Calculated properties

r2SCAN+U gives Ba3FeSn2O9 (barium iron tin oxide) (P-3m1, trigonal) an electric field gradient Vzz at Fe of 0.38 ×10²¹ V/m², a quadrupole asymmetry parameter for iron of 0.00, an electric field gradient Vzz at Sn of -0.89 ×10²¹ V/m² and a quadrupole asymmetry parameter for tin of 0.00.
r2SCAN+rVV10 with HSE06 band edges predicts that a chromium atom occupying an yttrium lattice site in Ba2YAlSe5 (barium yttrium aluminum selenide) (P-1, triclinic) (remark: further charges may be stable) has a charge-state transition level (+1/0) referenced to the VBM of 0.19 eV, a donor ionization energy (+1/0) of 2.34 eV, an acceptor ionization energy (0/−1) of 1.75 eV and a charge-state transition level (0/−1) under the CBM of 0.78 eV.